r2SCAN+rVV10 run on InAs(111)A [F-43m] on Bi2Te2Se(0001) [R-3m] finished: work of separation = 0.38 J/m^2, minimum atom–atom distance between film and substrate = 3.20 Å
r²SCAN run on AuLaRhSi2 [I-4m2] finished: Re εr at 633 nm wavelength = 0.79, imaginary part of the relative permittivity at 633 nm = 12
r2SCAN+U run on Cl2I4NaU [C2] finished: electric field gradient Vzz at Na = -0.27 ×10²¹ V/m², (Vxx − Vyy)/Vzz at the Na site = 0.46, size of the Na NMR quadrupolar coupling CQ = 0.688 MHz, highest nuclear quadrupole resonance frequency of sodium = 0.356 MHz, electric field gradient Vzz at Cl = 6.28 ×10²¹ V/m², (Vxx − Vyy)/Vzz at the Cl site = 0.10
r²SCAN run on Ga2Al3P5 [R3m], at 1 GPa finished: lowest optical-branch frequency at the BZ center (negative for an imaginary mode) = 68.46 cm-1, average electronic part of the relative permittivity = 8.073, n∞ (orientational average) = 2.841, extraordinary minus ordinary refractive index = -0.017
r²SCAN run on CdFHO [P212121] finished: number of 2p electrons per fluorine atom in filled states = 5.8, mean energy of the filled fluorine 2p states measured from the valence band edge = -2.98 eV
r²SCAN run on Au2Ba2In3 [C2/m] finished: formation energy from the elements = -0.6 eV per atom
r²SCAN run on Ba6Y2Ti4O17 [P63/mmc] finished: energy spacing of the two uppermost valence bands = 0.00 eV
r²SCAN run on B19 AuTi [Pmma], neutral gold vacancy, Au-rich conditions finished: unrelaxed E_form = 2.49 eV, variation of the total magnetic moment = 0.0 μB